First-principles data

- CsTiI₃ (space group C2/c, monoclinic): r2SCAN+U+rVV10 magnitude of e²qQ/h at the Ti site 25.3 MHz, frequency of the uppermost Ti NQR line 5.14 MHz
- Cs₂RbMn₂Cl₇ (space group I4/mmm, tetragonal): r2SCAN+U+rVV10 magnitude of e²qQ/h at the Rb site 1.10 MHz, frequency of the uppermost Rb NQR line 0.549 MHz, V_zz(Mn) -1.22 ×10²¹ V/m², quadrupole asymmetry parameter for manganese 0.00, magnitude of e²qQ/h at the Mn site 9.71 MHz, frequency of the uppermost Mn NQR line 2.91 MHz
- ScZnIn (space group Imm2, orthorhombic): r2SCAN magnitude of e²qQ/h at the In site 219 MHz, frequency of the uppermost In NQR line 36.5 MHz
- Ca2Ni3Rh (space group R-3m): r2SCAN magnitude of e²qQ/h at the Ni site 5.10 MHz, frequency of the uppermost Ni NQR line 2.55 MHz, V_zz(Rh) -7.42 ×10²¹ V/m², quadrupole asymmetry parameter for rhodium 0.00
- SrIn2UBr8 (space group P-1): r2SCAN+U magnitude of e²qQ/h at the In site 135 MHz, frequency of the uppermost In NQR line 21.6 MHz
- RbBeH3 (space group P21/c): r2SCAN magnitude of e²qQ/h at the Be site 0.857 MHz, frequency of the uppermost Be NQR line 0.446 MHz
- CsKSnI₄ (space group I4mm, tetragonal): r2SCAN+rVV10 magnitude of e²qQ/h at the K site 1.17 MHz, frequency of the uppermost K NQR line 0.584 MHz, V_zz(Sn) 0.57 ×10²¹ V/m², quadrupole asymmetry parameter for tin 0.00
- Ba₂Sr(AsO₄)₂ (space group R3̄m, rhombohedral): r2SCAN magnitude of e²qQ/h at the Sr site 71.0 MHz, frequency of the uppermost Sr NQR line 11.8 MHz, V_zz(As) -1.98 ×10²¹ V/m², quadrupole asymmetry parameter for arsenic 0.00, magnitude of e²qQ/h at the As site 14.9 MHz, frequency of the uppermost As NQR line 7.44 MHz
- SrMn(SeO3)2 (space group P21/c): r2SCAN+U magnitude of e²qQ/h at the Mn site 27.3 MHz, frequency of the uppermost Mn NQR line 8.07 MHz
- Li3Mg2MoO6 (space group C2/m): r2SCAN+U magnitude of e²qQ/h at the Mo site 3.24 MHz, frequency of the uppermost Mo NQR line 0.961 MHz
- ScInCrF6 (space group C2): r2SCAN+U magnitude of e²qQ/h at the In site 64.3 MHz, frequency of the uppermost In NQR line 10.7 MHz, V_zz(Cr) -4.47 ×10²¹ V/m², quadrupole asymmetry parameter for chromium 0.42, magnitude of e²qQ/h at the Cr site 16.2 MHz, frequency of the uppermost Cr NQR line 8.35 MHz
- TiTaCuAu (space group P4mm, tetragonal): r2SCAN magnitude of e²qQ/h at the Ta site 666 MHz, frequency of the uppermost Ta NQR line 143 MHz, V_zz(Cu) -0.09 ×10²¹ V/m², quadrupole asymmetry parameter for copper 0.00
- Ag8Zn2Ga (space group C2/m): r2SCAN magnitude of e²qQ/h at the Ga site 6.57 MHz, frequency of the uppermost Ga NQR line 3.32 MHz
- Cs₂LiCu₃F₁₂ (space group R3̄m, rhombohedral): r2SCAN magnitude of e²qQ/h at the Li site 0.018 MHz, frequency of the uppermost Li NQR line 0.009 MHz, V_zz(Cu) -8.51 ×10²¹ V/m², quadrupole asymmetry parameter for copper 0.01, magnitude of e²qQ/h at the Cu site 45.2 MHz, frequency of the uppermost Cu NQR line 22.6 MHz
- CrTiVTe₄ (space group Cm, monoclinic): r2SCAN magnitude of e²qQ/h at the Ti site 16.7 MHz, frequency of the uppermost Ti NQR line 3.45 MHz, V_zz(V) -0.89 ×10²¹ V/m², quadrupole asymmetry parameter for vanadium 0.53, magnitude of e²qQ/h at the V site 1.12 MHz, frequency of the uppermost V NQR line 0.233 MHz
- Na₅MnZr₂F₁₅ (space group Cmcm, orthorhombic): r2SCAN+U magnitude of e²qQ/h at the Zr site 12.5 MHz, frequency of the uppermost Zr NQR line 3.43 MHz